Computed values

Compound & Theory & Remark & Result \\
\hline
single-layer Bi$_{2}$Se$_{3}$/Zn(0001) interface & r²SCAN+rVV10 & - & unrelaxed work of separation W$_{sep}$ 0.433 J m-2; monolayer–substrate separation 2.973 angstrom; WF of the contact 4.465 eV; VL shift on addition of the two-dimensional layer 0.241 eV \\
single-layer SnO/W(100) interface & r²SCAN+rVV10 & the sheet didn't stay whole & unrelaxed work of separation W$_{sep}$ 2.520 J m-2; monolayer–substrate separation 2.516 angstrom; WF of the contact 4.216 eV; VL shift on addition of the two-dimensional layer -0.096 eV \\
single-layer α-In$_{2}$Se$_{3}$ (tetrahedral In down)/Nb(110) interface & r²SCAN+rVV10 & the sheet didn't stay whole & unrelaxed work of separation W$_{sep}$ 5.122 J m-2; monolayer–substrate separation 1.947 angstrom; WF of the contact 4.702 eV; VL shift on addition of the two-dimensional layer 0.395 eV \\
monolayer BiOI on VSe2 & r²SCAN+rVV10 & - & unrelaxed work of separation W$_{sep}$ 0.245 J m-2; monolayer–substrate separation 3.54 angstrom; WF of the contact 5.22 eV \\